Computed values

LaRh2Si2 (space group I4/mmm); PBEsol; volume of the conventional unit cell (Z = 2): 171.4 Å³
AgAuSnO2 (space group C2/c); SevenNet-0 (machine-learned potential); volume of the conventional unit cell (Z = 4): 338.6 Å³